We ran DFT-PBEsol on NiSi2Y (No. 63) and found that its unit cell volume is 253.4 Å³, its number of formula units Z is 4 and its volume per atom is 15.84 Å³. When Ge3Te4S2 (Fdd2) is calculated with DFT (r2SCAN), the unit-cell volume is 2768 Å³, the number of atoms in the cell is 72 and the volume per atom is 38.45 Å³.